Simulation summary

Crystal & Symmetry & Method & Result & observed \\
\hline
alpha-quartz silica & - & r2SCAN & density ρ 2.628 g cm⁻³; mean NN distance 1.613 Å; length of lattice vector a 4.924 Å; lattice constant c 5.423 Å; shortest distance between silicon and a neighbouring atom 1.613 Å & density = 2.65 g/cm³ (β-quartz (low-temperature form, trigonal), 293 K), a = 4.9, c = 5.39 Å (α quartz, 298 K) \\
tetragonal Lu$_{2}$MgSn$_{2}$ & I4/mmm & r2SCAN & density ρ 7.81 g cm⁻³; energy above the lowest-energy combination of other phases 85 meV atom⁻¹; E$_{coh}$ 3.90 eV atom⁻¹; density of states at the Fermi level 0.48 per eV per atom & - \\
Fe3Rh & Pm-3n & PBE & density ρ 8.74 g cm⁻³; energy above the lowest-energy combination of other phases 48 meV atom⁻¹; E$_{coh}$ 5.10 eV atom⁻¹; density of states at the Fermi level 0.55 per eV per atom & - \\
orthorhombic SrGa$_{2}$Te$_{4}$ & Cccm & r2SCAN & density ρ 5.18 g cm⁻³; energy above the lowest-energy combination of other phases -20 meV atom⁻¹; E$_{coh}$ 3.26 eV atom⁻¹ & - \\